Calculated properties

rhombohedral Li2SbNbO6 in #146; SevenNet-0 (machine-learned potential); volume of the unit cell (hexagonal axes): 326.7 Å³; number of formula units Z: 3
tetragonal Pb4SnTe5 in #139; GFN1-xTB (tight binding); cell volume: 583.5 Å³; number of atoms in the cell: 20; volume per atom: 29.17 Å³
Hf3ZrCN3 in Immm; GGA-PBEsol; conventional cell volume: 187.6 Å³; number of atoms in the cell: 16
rhombohedral SnZnGe2O6 in #146; r2SCAN+rVV10; volume of the unit cell (hexagonal axes): 409.1 Å³; number of atoms in the cell: 30